Calculations on tetragonal Zn₄MoN₄ in P4̄2₁m, tetragonal with r²SCAN yield a volume of the conventional unit cell (Z = 8) of 892.8 Å³.
Calculations on BaTaSe3 in P63/mmc with MACE-MPA-0 (machine-learned potential) yield a volume of the conventional unit cell (Z = 2) of 263.8 Å³.
With GGA-PBEsol, we obtain for GaAl4As5 in Cm a volume of the conventional unit cell (20 atoms) of 457.7 Å³.
With HSE, we obtain for tetragonal Mg₅SeTe₄ in I4̄m2, tetragonal a volume of the conventional unit cell of 640.8 Å³ and a number of formula units Z of 2.
With HSE06+D3(BJ), we obtain for NiSe2 in P-3m1 a volume of the conventional unit cell (Z = 1) of 50.47 Å³ and a volume per atom of 16.82 Å³.
With HSE, we obtain for tetragonal MgYAg₂ in P4/mmm, tetragonal a volume of the conventional unit cell of 86.21 Å³, a number of formula units Z of 1 and a volume per atom of 21.55 Å³.
With GGA-PBE, we obtain for Ta in Im-3m a volume of the conventional unit cell of 36.54 Å³, a number of atoms in the cell of 2 and a volume per atom of 18.27 Å³.
Calculations on tetragonal lutetium nickel borocarbide in I4/mmm, tetragonal with r²SCAN yield a volume of the conventional unit cell (12 atoms) of 125.1 Å³ and a volume per atom of 10.43 Å³.
Calculations on Ta3Nb3Pb2 in P4mm with r²SCAN yield a volume of the conventional unit cell of 169.3 Å³, a number of formula units Z of 1 and a volume per atom of 21.16 Å³.
Calculations on monoclinic Sr₅PbTe₆ in C2/m, monoclinic with r²SCAN+rVV10 yield a volume of the conventional unit cell (Z = 2) of 879.6 Å³ and a volume per atom of 36.65 Å³.
With r²SCAN, we obtain for ε-Fe2N-type ditungsten carbide a volume of the conventional unit cell of 112.2 Å³, a number of formula units Z of 3 and a volume per atom of 12.47 Å³.
Calculations on tetragonal Sr₄Hf₃O₁₀ in I4/mmm, tetragonal with r²SCAN yield a volume of the conventional unit cell of 488.9 Å³, a number of atoms in the cell of 34 and a volume per atom of 14.38 Å³.
With r²SCAN0, we obtain for trigonal NaCaY₂F₉ in P3̄, trigonal a volume of the conventional unit cell of 321.4 Å³ and a number of atoms in the cell of 26.
With GGA-PBEsol, we obtain for 2H-zinc sulphide a volume of the conventional unit cell of 76.68 Å³ and a number of atoms in the cell of 4.
With r²SCAN, we obtain for orthorhombic ScHf₂Sb in Cmcm, orthorhombic a volume of the conventional unit cell of 366.7 Å³ and a number of atoms in the cell of 16.
With r²SCAN+rVV10, we obtain for orthorhombic Rb₂PtAs₂ in Cmcm, orthorhombic a volume of the conventional unit cell of 599.4 Å³ and a number of formula units Z of 4.
With r²SCAN, we obtain for SrCd2O3 in P-3m1 a volume of the conventional unit cell (Z = 1) of 85.26 Å³.
Calculations on orthorhombic FeSc₂Si₂ in Immm, orthorhombic with HSE yield a volume of the conventional unit cell (10 atoms) of 157.8 Å³.
With MACE-MPA-0 (machine-learned potential), we obtain for anatase-type iridium oxide a volume of the conventional unit cell of 154.2 Å³ and a number of formula units Z of 4.
With GGA-PBE, we obtain for orthorhombic ScCuGa in Pnma, orthorhombic a volume of the conventional unit cell of 201.0 Å³ and a number of atoms in the cell of 12.
Calculations on hexagonal RhZn₂Ga in P6₃/mmc, hexagonal with SOGGA yield a volume of the conventional unit cell (Z = 2) of 118.3 Å³.
With r²SCAN, we obtain for FeCo2Ni9 in P4/mmm a volume of the conventional unit cell (Z = 1) of 128.5 Å³ and a volume per atom of 10.70 Å³.
With GFN1-xTB (tight binding), we obtain for monoclinic ordered Sn₀.₂₅Ge₀.₃₇₅Si₀.₃₇₅ in Cm, monoclinic a volume of the conventional unit cell (32 atoms) of 801.8 Å³.
With r²SCAN, we obtain for Sr2PbHfO6 in Fm-3m a volume of the conventional unit cell (Z = 4) of 578.2 Å³ and a volume per atom of 14.45 Å³.
Calculations on triclinic AlBrI₂ in P1̄, triclinic with BEEF-vdW yield a volume of the conventional unit cell (8 atoms) of 368.0 Å³.
Calculations on hexagonal Zr₃Hf₃Ge₂Si in P6̄2m, hexagonal with rMS-RPBEl yield a volume of the conventional unit cell (Z = 1) of 176.6 Å³.
Calculations on orthorhombic Ti₂CoNi₃Al₁₀ in Amm2, orthorhombic with r²SCAN+rVV10 yield a volume of the conventional unit cell of 432.9 Å³, a number of formula units Z of 2 and a volume per atom of 13.53 Å³.
With HSE, we obtain for monoclinic BaHgCd₂GeS₆ in Cc, monoclinic a volume of the conventional unit cell (Z = 4) of 1188 Å³ and a volume per atom of 26.99 Å³.
With PET-OMat-S (machine-learned potential), we obtain for trigonal RbMgCrCl₆ in P312, trigonal a volume of the conventional unit cell (Z = 1) of 261.9 Å³.
Calculations on monoclinic Ta₅Zn in P2/m, monoclinic with GGA-PBEsol yield a volume of the conventional unit cell of 102.1 Å³, a number of formula units Z of 1 and a volume per atom of 17.01 Å³.
With r²SCAN, we obtain for monoclinic CdAl₄SbAsP₂Se in Pm, monoclinic a volume of the conventional unit cell (Z = 2) of 480.2 Å³.
Calculations on tetragonal CoAgSn₄ in P4/mmm, tetragonal with r²SCAN yield a volume of the conventional unit cell (6 atoms) of 134.0 Å³ and a volume per atom of 22.33 Å³.